DFT results

formula, space group, case, method, remark, result
TaNbPt, #69, on the lattice of TaNbNi, LDA, -, electronic DOS in a window of about ±0.2 eV centered on the Fermi energy 0.814 states/eV per atom
SmOCl, P4/nmm, at 600 K, r2SCAN, -, a-axis κph within one 100 nm crystallite 3.4 W/mK; b-axis κph within one 100 nm crystallite 3.4 W/mK; κL ∥ c (within one 100 nm grain) 0.82 W/mK
In0.69Mg0.16W0.15O1.645 glass, -, -, r2SCAN with HSE06's shift, a learned potential made the glass, theoretical Eg (Tauc) 3.25 eV; refractive index at 633 nm 2.085
LaI3, Cmcm, -, r2SCAN+rVV10, -, incompressibility 20 GPa
BiGeF7, #4, hole carriers, HSE06 with spin–orbit coupling, -, thermoelectric power at 300 K and a carrier density of 1e+18 cm⁻³ 531 uV/K; thermoelectric power at 300 K and a carrier density of 1e+19 cm⁻³ 335 uV/K; thermoelectric power at 300 K and a carrier density of 1e+20 cm⁻³ 153 uV/K; thermoelectric power at 300 K and a carrier density of 1e+21 cm⁻³ 46 uV/K
HfTiZnIn, #99, -, r2SCAN+SOC, -, volume 18 Å³/atom
K2CeSi6O15, #15, -, r2SCAN, -, m* of holes at 4° from the normal to (001) 4.8 m_0; hole effective mass at 4° from the a axis 13 m_0; b-axis hole effective mass 37 m_0
L12 CrPd3, Pm-3m, -, r2SCAN, -, closest Cr–Pd contact distance 2.75 Å
Mo3Te2Se2S2, #156, -, HSE06, -, theoretical Eg 0.0 eV
As2Te, #164, -, r2SCAN+rVV10, -, DOS at EF with SOC 0.04 per eV per atom
C2H6ClCuSe, #14, -, r2SCAN+rVV10, -, area-normalized exfoliation energy 12.7 meV/Å^2; energy per atom required to isolate a layer from the bulk 21 meV/atom; depth of the monolayer valence band maximum below the vacuum level 4.25 eV; monolayer electron affinity 1.33 eV; geometric thickness of one layer (without vdW radii) 6.48 Å
Ca2VO4Cl, #57, "antisite vanadium on the Ca sublattice, site 4d at 0.36 0.53 0.25", r2SCAN with HSE06 band edges, -, trap depth Ec − Et (+3/+2) 4.59 eV; trap level Et − Ev (+2/+1) 1.38 eV; trap depth Ec − Et (+2/+1) 3.55 eV; trap level Et − Ev (+1/0) 2.86 eV; trap depth Ec − Et (+1/0) 2.07 eV